Simulation summary

RbCdAs in P4/nmm by r2SCAN => volume of the conventional unit cell (6 atoms) 177.6 Å³
BaCd2PtSi in I4mm by r2SCAN+rVV10 => conventional cell volume (10 atoms) 234.6 Å³
LaAg2Al2 in I4/mmm by LAK => cell volume (Z = 2) 225.8 Å³, volume per atom 22.58 Å³
K2PdCl3Br in Amm2 by r2SCAN => cell volume V (Z = 2) 424.2 Å³
La4Co3Ni in Pmm2 by r2SCAN => unit cell volume 195.7 Å³, number of formula units Z 1
Zn2InAlO5 in P6_3/mmc by r2SCAN+D4 => unit cell volume (18 atoms) 202.7 Å³, volume per atom 11.26 Å³
Zr3Mn4Si4 in Immm by r2SCAN => unit cell volume (Z = 2) 342.8 Å³
Sr2NiZnN in P4/mmm by r2SCAN => cell volume 105.5 Å³, number of formula units Z 1
Cu3TaSe2S2 in Cmm2 by PBEsol => unit cell volume (Z = 2) 334.9 Å³, volume per atom 20.93 Å³
SrSiN2 in P2_1/c by r2SCAN => unit cell volume 220.3 Å³, number of atoms in the cell 16
IrNiCu in I4mm by HISS => cell volume (Z = 2) 72.99 Å³
Sr2GaAl in R3m by rVV10 => unit cell volume (hexagonal axes) 420.4 Å³, number of formula units Z 3